| Compound | Symmetry | Functional | Result |
|---|---|---|---|
| ZrTe3 | P21/m | r2SCAN+rVV10 | unit-cell volume (Z = 2) 236.1 Å³ |
| orthorhombic InAl3PSbAs2 | Amm2, no. 38 | PET-OMat-S (machine-learned potential) | unit-cell volume 411.7 Å³; number of atoms in the cell 16 |
| rhombohedral In3ScO6 | R3, no. 146 | MACE-MPA-0+D3(BJ) (machine-learned potential) | unit-cell volume (hexagonal axes) 381.0 Å³; number of atoms in the cell 30 |
| triclinic Cs10Si4Te3 | P1, no. 1 | DFT (r2SCAN) | unit-cell volume (Z = 1) 818.4 Å³ |
| rhombohedral Ba2CrTeO6 | R-3m, no. 166 | PBE+U | unit-cell volume (hexagonal axes, 60 atoms) 907.2 Å³; volume per atom 15.12 Å³ |
| orthorhombic Sr15In2Sn15O32 | Amm2, no. 38 | HSE06+D3 | unit-cell volume 2510 Å³; number of formula units Z 2 |
| cubic ZrAu2Ga | Fm-3m, no. 225 | hybrid DFT (HSE06) | unit-cell volume (16 atoms) 289.5 Å³ |
| GeSi5 | P21/m | PET-MAD-S 1.6 (machine-learned potential) | unit-cell volume 246.6 Å³; number of atoms in the cell 12 |